Simulation summary

r2SCAN+D3(BJ)+SOC predicts that GeNbTa (space group Fmmm) (uniaxial strain ε = +1% along [001]) has a mean density of states in a window of roughly ±0.2 eV centred on EF of 0.573 states/eV per atom, an E(ε) − E(0) of 1.468 meV/atom and a longitudinal stress in uniaxial tension (+) or compression (−) of 2.717 GPa.